Simulation summary

[r2SCAN+rVV10] RbCsTe5 (Cm, no. 8): electron mass (at 23° from [101]) = 0.092 m_e, electron mass (at 19° from [10−1]) = 2.7 m_e, electron mass (along b) = 3.3 m_e
[r2SCAN+rVV10] KGe3As3 (Pnma): electron density of states mass = 0.97 m_e, effective density of conduction states at 300 K = 2.4e+19 per cm³, distance to the next conduction band = 0.00 eV, hole mass = 0.71 m_e, hole density of states mass = 1.1 m_e, effective density of valence states at 300 K = 2.9e+19 per cm³
[r²SCAN] ordered Cd0.75Hg0.25S0.25Te0.75 (P3m1, no. 156): lowest optical phonon at the zone centre (negative if imaginary) = 19.04 cm⁻¹
[r²SCAN] RhTi3 (Pm-3n, no. 223): electrons per atom (filled shells, Ti 3d) = 2.9, band centre from the Fermi level (filled shells, Ti 3d) = -1.31 eV, electrons per atom (filled shells, Rh 4d) = 8.3, band centre from the Fermi level (filled shells, Rh 4d) = -2.92 eV
[r²SCAN] Nb4Ta2Si5 (Ibam, no. 72): field gradient Vzz (Ta) = -18.2 ×10²¹ V/m², field gradient's asymmetry (Ta) = 0.91, quadrupole coupling size (Ta) = 1397 MHz, highest NQR line (Ta) = 273 MHz
[r²SCAN] CaCu2F11 (I4/mcm) (remark: has imaginary modes; may be too low, without LO-TO splitting): highest phonon frequency = 720 cm-1
[MACE-MPA-0 (machine-learned potential)] AuZnSr2Ba2 (P-4m2, no. 115): volume = 43 Å³/atom
[r²SCAN] Pd8Se (I4/mmm, no. 139): bulk modulus = 171 GPa
[r²SCAN] AlRh2Nb2Sb (I-42d, no. 122): hole mass (harmonic mean over directions) = 0.361 m_e, shear modulus (Hill average) = 74.30 GPa, Young's modulus (Hill average) = 194.8 GPa, elastic constant C11 = 260.2 GPa, elastic constant C12 = 129.0 GPa
[r²SCAN] RuGaF6 (R-3, no. 148): magnetisation = 0.12 T
[r2SCAN + spin-orbit coupling] ordered Mg0.6Hg0.4Se (I-4m2, no. 119) (remark: The undoped crystal's own electrons and holes change the coefficient by 10 μV/K or more up to 10¹⁸ per cm³ at 900 K, and the second set's often at heavier doping and lower temperature too. Those values hang on the gap, and on giving electrons and holes the same relaxation time. r2SCAN usually makes a gap too narrow. HSE06 gives these bands a gap of 1.35 eV): undoped Seebeck coefficient with scattering by density of states (600 K) = -774 μV/K, undoped Seebeck coefficient with scattering by density of states (900 K) = -510 μV/K
[r2SCAN shifted to the HSE06 gap] Pa2Pb2S7 (Imm2, no. 44): calculated onset above band gap = 0.21 eV, onset of direct absorption at 10 per μm = 2.17 eV, direct absorption at 589 nm = 7.7 per μm, efficiency of an ideal solar cell 0.5 μm thick by direct absorption = 25.6 %